MnFeN2 (space group I-42d)
functional: r²SCAN
electric field gradient (EFG) Vzz at nitrogen nuclei: -1.01 ×10²¹ V/m²
EFG asymmetry parameter η at the N site: 0.75
magnitude of the N quadrupole coupling constant: 0.501 MHz
highest zero-field quadrupole resonance frequency of the N nuclei: 0.470 MHz